Computed values

* In6P3SbAs2 in C2/m: HSE06 hybrid DFT calculated E_gap 0.00 eV
* Sc₅Co₂Ir in I4/mcm, tetragonal: r2SCAN meta-GGA B0 98 GPa